MgFe2O4 (Fd-3m) by r2SCAN+U → S_vib at 50 K 3.5 J/(mol K), S_vib at 100 K 19.6 J/(mol K), S_vib at 200 K 67.9 J/(mol K), S_vib at 298 K 114.8 J/(mol K), S_vib at 600 K 219.8 J/(mol K), S_vib at 1000 K 304.5 J/(mol K) [expt.: standard entropy = 121.8 J/(mol K) (magnesioferrite, 298.15 K)]
AlLa2Ge3 (Pmm2, no. 25) by r²SCAN → hull distance 54 meV/atom, cohesive energy 4.58 eV atom⁻¹, density of states at the Fermi energy 0.55 per eV per atom, bare electronic specific heat coefficient γ 7.74 mJ/(mol K²), calculated density 6.06 g/cm^3
Ni3Pt4W2 (C2/m, no. 12), (001) facet, 15.1 Å thick film by PBEsol+DMFT → Sommerfeld coefficient γ 14.841 mJ/(mol K²)
NaCl-type rhodium monohydride (RhH) by r²SCAN → hull distance 73 meV/atom, cohesive energy 3.84 eV atom⁻¹, density of states at the Fermi energy 0.50 per eV per atom, bare electronic specific heat coefficient γ 2.36 mJ/(mol K²), calculated density 10.63 g/cm^3
Ag3Pd2La (P6/mmm, no. 191) by r²SCAN → hull distance 14 meV/atom, cohesive energy 3.88 eV atom⁻¹, density of states at the Fermi energy 0.29 per eV per atom, bare electronic specific heat coefficient γ 4.08 mJ/(mol K²), calculated density 9.41 g/cm^3
Cu6SrSi4 (P-6m2, no. 187) by r²SCAN → hull distance 129 meV/atom, cohesive energy 4.11 eV atom⁻¹, density of states at the Fermi energy 0.32 per eV per atom, bare electronic specific heat coefficient γ 8.2 mJ/(mol K²), calculated density 6.12 g/cm^3
MoZrGe (Pnma, no. 62) by PBEsol+DMFT → Sommerfeld coefficient γ 4.077 mJ/(mol K²)
ScYAs2 (R-3m, no. 166) by r²SCAN → hull distance 17 meV/atom, cohesive energy 5.16 eV atom⁻¹, density of states at the Fermi energy 0.09 per eV per atom, bare electronic specific heat coefficient γ 0.88 mJ/(mol K²), calculated density 5.22 g/cm^3
Pt8V, (110) slab, about 12 Å thick, with gold in place of the outermost platinum by PBEsol+DMFT → Sommerfeld coefficient γ 20.502 mJ/(mol K²)
TaTiP2 (P-3m1, no. 164) by r²SCAN → hull distance 106 meV/atom, cohesive energy 5.92 eV atom⁻¹, density of states at the Fermi energy 0.67 per eV per atom, bare electronic specific heat coefficient γ 6.32 mJ/(mol K²), calculated density 7.67 g/cm^3, E_form (SOC) -1.063 eV atom⁻¹
Sn2GeSiO8 (Cmmm, no. 65) by PET-OMAD-S (machine-learned potential) → frequency of the lowest Γ-point optical mode (negative values denote imaginary frequencies) 107.2 cm^-1, directionally averaged linear coefficient of thermal expansion (CTE) at 300 K 4.659 ×10⁻⁶ K⁻¹, average Grüneisen parameter at 300 K 1.072, heat capacity at constant pressure (300 K) 212.9 J/(mol K), S_298.15 183.2 J/(mol K)
GaMg6Na3P6O24 (R-3c, no. 167), element: Mg by a learned potential, harmonic, on a structure that the potential relaxed and DFT didn't → ω_upper/ω_lower of the lowest phonon gap (MLIP, 1 if none) 1.02, ZPE (MLIP) 90.8 meV/atom, harmonic lattice entropy at 298 K from ML force field phonons 592 J/(mol K), Mg-projected average phonon frequency ⟨ω⟩ (ML potential) 288 cm^-1, rms displacement of Mg along one axis at 298 K from a machine-learned potential 0.100 angstrom